Computed values

Crystal & Symmetry & Theory & Result \\
\hline
Ni14GeSb & P4/mmm & r2SCAN meta-GGA & Ni-3d N(E_F) per eV per Ni atom 1.05; Ge-4s N(E_F) per eV per Ge atom 0.087; Ge-4p N(E_F) per eV per Ge atom 0.22; Sb-5s N(E_F) per eV per Sb atom 0.086; Sb-5p N(E_F) per eV per Sb atom 0.22 \\
CaLa7Sc8O24 & Pm & r2SCAN meta-GGA & Ca-3d N(E_F) per eV per Ca atom 0.034; La-5d N(E_F) per eV per La atom 0.038; La-4f N(E_F) per eV per La atom 0.026; Sc-3d N(E_F) per eV per Sc atom 0.026; O-2p N(E_F) per eV per O atom 0.67 \\
MgCoGa3 & Pnma & r2SCAN meta-GGA & Co-3d N(E_F) per eV per Co atom 1.16; Ga-4s N(E_F) per eV per Ga atom 0.056; Ga-4p N(E_F) per eV per Ga atom 0.39 \\
Mg11Rh2 & I-43m & r2SCAN meta-GGA & Rh-4d N(E_F) per eV per Rh atom 0.47 \\
Pt2Sn & Pnma & r2SCAN meta-GGA & Pt-5d N(E_F) per eV per Pt atom 0.21; Sn-5s N(E_F) per eV per Sn atom 0.054; Sn-5p N(E_F) per eV per Sn atom 0.22 \\
SrGa2Sb2 & R-3m & r²SCAN+rVV10 & Sr-4d N(E_F) per eV per Sr atom 0.011; Ga-4s N(E_F) per eV per Ga atom 0.013; Ga-4p N(E_F) per eV per Ga atom 0.001; Sb-5s N(E_F) per eV per Sb atom 0.002; Sb-5p N(E_F) per eV per Sb atom 0.014 \\
Sr2Cu4ZnGe3 & P-4m2 & r2SCAN meta-GGA & Sr-4d N(E_F) per eV per Sr atom 0.59; Cu-3d N(E_F) per eV per Cu atom 0.14; Zn-3d N(E_F) per eV per Zn atom 0.008; Ge-4s N(E_F) per eV per Ge atom 0.043; Ge-4p N(E_F) per eV per Ge atom 0.53 \\
Sr2Pd6As & C2/m & r2SCAN meta-GGA & Sr-4d N(E_F) per eV per Sr atom 0.28; Pd-4d N(E_F) per eV per Pd atom 0.36; As-4s N(E_F) per eV per As atom 0.081; As-4p N(E_F) per eV per As atom 0.83 \\